Computed values

VPd2Au [Cmcm]; HISS (remark: not the ground state; doubtful); relative energy E_rel (reference: P4/mmm structure): -374.0 meV per atom